With r2SCAN, we obtain for GaBiCaO5 [C2/c, #15] (remark: has imaginary modes; without LO-TO splitting) a highest zone-center phonon frequency of 735 cm-1. With HSE06, we obtain for Al4CuIr [C2/m, #12] an elastic Debye temperature of 417.4 K.